Compound	Space group	Functional	Energy above hull [meV/atom]	Cohesive energy [eV/atom]	States at Fermi level [per eV per atom]	Unenhanced Sommerfeld coefficient [mJ/(mol K²)]	Density [g/cm³]
BaZn₅	#62	r2SCAN meta-GGA	0.0	1.83	0.42	5.94	6.55